Simulation summary

Q: What does MS2 give for chalcopyrite cadmium germanium arsenide?
A: The volume of the conventional unit cell (Z = 4) is 396.0 Å³.

Q: What does r²SCAN give for NiSbAs (Pbca)?
A: The volume of the conventional unit cell (24 atoms) is 440.9 Å³ and the volume per atom is 18.37 Å³.